Calculations on MnSrCs$_{2}$Br$_{6}$ (space group P$\bar{3}$m1) with r2SCAN+rVV10 (remark: other calculations of this phase find no net moment) yield a net moment of 5.0 μB/formula unit.

Calculations on SrEu$_{2}$P$_{2}$O$_{8}$ (space group R$\bar{3}$m) with PBEsol yield a net moment of 14.00 μB/formula unit.

Calculations on MoTa$_{3}$Bi$_{12}$O$_{28}$ (space group P1) with r2SCAN yield a net moment of 0.00 μB/formula unit.

With vdW-DF3-opt2, we obtain for naquite (iron monosilicide) a net moment of 0.00 μB/formula unit.

With r2SCAN, we obtain for FeNi$_{4}$O$_{5}$ (space group I4/m) a net moment of 0.00 μB/formula unit.

Calculations on KMo2O6 (space group P4/mmm) with r2SCAN yield a net moment of 0.00 μB/formula unit.

With PBEsol+SOC, we obtain for Au$_{3}$NiKC$_{6}$N$_{6}$ (space group P312) a net moment of 2.00 μB/formula unit.

With r2SCAN, we obtain for YNiSn2O7 (space group Cmme) (remark: another spin order may be lower) a net moment of 1.00 μB/formula unit.

With r2SCAN, we obtain for KSb2 (space group Fd-3m) a net moment of 0.00 μB/formula unit.

Calculations on TiFeCsO$_{4}$ (space group P6$_{3}$) with r2SCAN+U yield a net moment of 0.00 μB/formula unit.

With PBEsol, we obtain for FeCo3Au3 (space group R3m) (remark: another spin order may be lower) a net moment of 7.94 μB/formula unit.

Calculations on Co$_{5}$Hf (space group F$\bar{4}$3m) with mBEEF yield a net moment of 7.28 μB/formula unit.

Calculations on MnNiRb$_{2}$Cl$_{6}$ (space group P4/mmm) with r2SCAN+U+rVV10 yield a net moment of 0.00 μB/formula unit.

With r2SCAN, we obtain for Mg$_{2}$LaLi (space group Cmcm) a net moment of 0.00 μB/formula unit.

With r2SCAN, we obtain for Mn$_{2}$FeAuO$_{6}$ (space group R3) (remark: another spin order may be lower) a net moment of 1.0 μB/formula unit.

Calculations on WCu$_{2}$PbO$_{6}$ (space group Pbca) with r2SCAN+U yield a net moment of 0.00 μB/formula unit.

With PBEsol, we obtain for Al$_{2}$Cu$_{3}$Co$_{3}$ (space group R$\bar{3}$m) (remark: another spin order may be lower) a net moment of 2.99 μB/formula unit.

With r2SCAN, we obtain for RhNiFe$_{2}$SbAs$_{7}$ (space group P1) a net moment of 0.00 μB/formula unit.

Calculations on BeTe (space group F-43m) with SCAN yield a net moment of 0.00 μB/formula unit.

Calculations on GaTa$_{2}$ (space group P4$_{2}$/mnm) with r2SCAN yield a net moment of 0.00 μB/formula unit.

Calculations on FeMnSc$_{2}$Ge$_{2}$ (space group Ibam) with r2SCAN yield a net moment of 0.00 μB/formula unit.

With r2SCAN, we obtain for Ga$_{5}$Rh$_{2}$Co$_{2}$Li$_{2}$ (space group Cmcm) (remark: the magnetic order is undecided) a net moment of 3.18 μB/formula unit.

With PBE, we obtain for CsAlGe2S6 (space group P1, triclinic) a net moment of 0.00 μB/formula unit.

Calculations on Tl2InGaF6 (space group Fm-3m) with r2SCAN+rVV10 yield a net moment of 0.00 μB/formula unit.

With PBEsol, we obtain for FeBa$_{2}$SbO$_{6}$ (space group Fm$\bar{3}$m) (remark: not the ground state) a net moment of 5.0 μB/formula unit.

Calculations on CoLi$_{2}$GeO$_{4}$ (space group P2/m) with LDA (remark: another spin order may be lower) yield a net moment of 2.96 μB/formula unit.

With r2SCAN, we obtain for Cu$_{3}$BiO$_{6}$ (space group Cmmm) a net moment of 4.0 μB/formula unit.

With r2SCAN+U+rVV10, we obtain for MnMgI$_{4}$ (space group C2/m) a net moment of 0.00 μB/formula unit.

With r2SCAN, we obtain for MgLi$_{4}$Sb$_{2}$ (space group R$\bar{3}$m) a net moment of 0.00 μB/formula unit.

Calculations on Cu$_{3}$BaO$_{4}$ (space group Cmmm) with PBEsol+SOC (remark: other calculations of this phase find no net moment) yield a net moment of 0.51 μB/formula unit.

Calculations on ReKRbF$_{6}$ (space group P$\bar{3}$1c) with r2SCAN yield a net moment of 3.00 μB/formula unit.

Calculations on Zn$_{7}$CaTe$_{8}$O$_{32}$ (space group C2) with r2SCANh yield a net moment of 0.00 μB/formula unit.